Simulation summary

CeNi$_2$Al$_3$ (P6/mmm, hexagonal); r2SCANh; unit-cell volume (Z = 1): 98.16 Å³
In$_4$PAsSb$_2$ (R3m, rhombohedral); SevenNet-0 (machine-learned potential); unit-cell volume (hexagonal axes): 772.9 Å³; number of formula units Z: 3
FeRh$_3$ (P6$_3$/mmc, hexagonal); MACE-MPA-0 (machine-learned potential) (remark: not the ground state); unit-cell volume (8 atoms): 110.2 Å³; volume per atom: 13.77 Å³
Sr2Ir (Fm-3m); PET-MAD-S 1.6 (machine-learned potential); unit-cell volume (12 atoms): 374.0 Å³
HfCuAuZn (F-43m); DFT (r2SCAN); unit-cell volume: 256.2 Å³; number of formula units Z: 4; volume per atom: 16.01 Å³
MgZnS$_2$ (P3m1, trigonal); DFT (r2SCAN); unit-cell volume: 84.26 Å³; number of formula units Z: 1
InGa4Sb5 (Imm2); DFT (PBEsol); unit-cell volume: 594.0 Å³; number of formula units Z: 2
LiNiP (P4/nmm); DFT (r2SCAN); unit-cell volume: 79.50 Å³; number of atoms in the cell: 6
PbHg$_8$Zn$_7$O$_{16}$ (C2/m, monoclinic); r2SCANh; unit-cell volume: 901.1 Å³; number of atoms in the cell: 64
galena (lead sulphide) (Fm$\bar{3}$m, cubic); DFT (PBEsol); unit-cell volume: 205.8 Å³; number of formula units Z: 4
AcInOTe$_2$ (P4/nmm, tetragonal); DFT (r2SCAN); unit-cell volume: 283.2 Å³; number of formula units Z: 2
MnAlF$_5$ (C2/c, monoclinic); r2SCAN+U; unit-cell volume: 336.0 Å³; number of atoms in the cell: 28
Ta$_2$MoN$_3$ (P$\bar{6}$m2, hexagonal); SevenNet-l3i5 (machine-learned potential); unit-cell volume (6 atoms): 64.08 Å³
pyrite-type nickel diarsenide (Pa$\bar{3}$, cubic); DFT (PBEsol); unit-cell volume: 186.3 Å³; number of formula units Z: 4
Mo$_2$AsN (Pmm2, orthorhombic); OFR2; unit-cell volume: 156.8 Å³; number of formula units Z: 3
β-iron(III) phosphate; r2SCAN+U; unit-cell volume: 288.9 Å³; number of atoms in the cell: 18
Cu$_3$ZnO$_4$ (P$\bar{4}$3m, cubic); DFT (PBEsol); unit-cell volume: 89.92 Å³; number of atoms in the cell: 8; volume per atom: 11.24 Å³
BiSbSeTe$_2$ (C2/m, monoclinic); PBE+D3(BJ); unit-cell volume (20 atoms): 615.4 Å³
Ca$_2$GeAs$_2$ (Cmc2$_1$, orthorhombic); hybrid DFT (HSE06); unit-cell volume: 489.3 Å³; number of formula units Z: 4
La2Rh4CoBi3 (P-4m2); DFT (r2SCAN); unit-cell volume (Z = 1): 220.3 Å³
BeAl2C2 (P-3m1); DFT (r2SCAN); unit-cell volume (Z = 1): 49.35 Å³
BaFe$_2$GeSe$_6$ (P42$_1$2, tetragonal); DFT (r2SCAN); unit-cell volume (80 atoms): 2391 Å³
MgHgZn2S4 (P-4m2); PET-OMAD-S+D3(BJ) (machine-learned potential); unit-cell volume: 166.5 Å³; number of formula units Z: 1
GeCrTe$_3$ (R$\bar{3}$, rhombohedral); r2SCAN+rVV10; unit-cell volume (hexagonal axes, Z = 6): 850.0 Å³